Q: What does r2SCAN give for rhombohedral Y2MgCu9 (R-3m)?
A: The NN Cu–Cu separation is 2.45 angstrom, the first-neighbor distance r(Y–Cu) is 2.87 angstrom and the first-neighbor distance r(Mg–Cu) is 2.91 angstrom.

Task: estimate the r²SCAN+rVV10 result for rhombohedral Ag6ReCl12 (R-3).
Answer: first-neighbor distance r(Re–Cl) 2.33 angstrom and first-neighbor distance r(Ag–Cl) 2.50 angstrom

Task: estimate the r2SCAN result for 6R-CaSi2 (R-3m).
Answer: NN Si–Si separation 2.38 angstrom and first-neighbor distance r(Ca–Si) 3.01 angstrom

Task: estimate the r2SCAN result for TaCo2Pd (P4/mmm).
Answer: first-neighbor distance r(Co–Pd) 2.61 angstrom and first-neighbor distance r(Ta–Co) 2.61 angstrom